First-principles data

Crystal	Symmetry	Method	Result
Co₂GaLiO₄	I-42m	PBEsol	cell volume V (16 atoms) 174.0 Å³
GeH₂Br₂ (dibromogermane)	C2/m	r²SCAN+rVV10	cell volume V (Z = 2) 237.2 Å³